{"compound": "monoclinic PbGe5", "space_group": "P21", "method": "vdW-DF", "unit cell volume (Z = 2) [Å³]": 320.7}
{"compound": "tetragonal CsPt4Sb2", "space_group": "I4/mmm", "method": "r2SCAN+rVV10", "cell volume V (14 atoms) [Å³]": 392.3}
{"compound": "rhombohedral MgSnO3", "space_group": "R3m", "method": "rev-vdW-DF2", "unit cell volume (hexagonal axes) [Å³]": 209.4, "number of atoms in the cell": 15}
{"compound": "cubic Tl3AlF6", "space_group": "Fm-3m", "method": "r2SCAN", "volume of the unit cell [Å³]": 694.4, "number of formula units Z": 4}
{"compound": "rhombohedral SiC", "space_group": "R3m", "method": "PBEsol", "unit cell volume (hexagonal axes) [Å³]": 255.3, "number of formula units Z": 12}
{"compound": "C2H6N4Se2", "space_group": "P21/c", "method": "PET-MAD-S 1.6+D3(BJ) (machine-learned potential)", "volume of the conventional unit cell (Z = 2) [Å³]": 307.6}
{"compound": "BaSrMg2", "space_group": "P4/mmm", "method": "LDA", "conventional cell volume [Å³]": 142.0, "number of formula units Z": 1}
{"compound": "monoclinic CaY2Te4", "space_group": "C2/m", "method": "HSE06", "cell volume (Z = 2) [Å³]": 492.5}
{"compound": "orthorhombic VMo3", "space_group": "Cmmm", "method": "PBEsol", "unit cell volume [Å³]": 118.1, "number of atoms in the cell": 8}
{"compound": "PtTeSe", "space_group": "P3m1", "method": "PBE+D3(BJ)", "cell volume V (3 atoms) [Å³]": 65.38}
{"compound": "alpha-NaSbS2", "method": "revPBE", "volume of the unit cell (Z = 4) [Å³]": 425.6}
{"compound": "NaW2N3", "space_group": "P63/mmc", "method": "r2SCAN", "cell volume [Å³]": 126.5, "number of formula units Z": 2}
{"compound": "orthorhombic CsRbLi4F6", "space_group": "Cmmm", "method": "PBEsol+D3(BJ)", "conventional cell volume [Å³]": 296.7, "number of formula units Z": 2, "volume per atom [Å³]": 12.36}
{"compound": "orthorhombic Zn3SeTe2", "space_group": "C222", "method": "MACE-MPA-0 (machine-learned potential)", "cell volume (12 atoms) [Å³]": 298.3}
{"compound": "Fr3HBrCl", "space_group": "C2/m", "method": "PBE0+SOC", "unit-cell volume (24 atoms) [Å³]": 1072}
{"compound": "triclinic OH2Br2Cl", "space_group": "P1", "method": "optB86b-vdW", "unit cell volume [Å³]": 243.7, "number of formula units Z": 2, "volume per atom [Å³]": 20.31}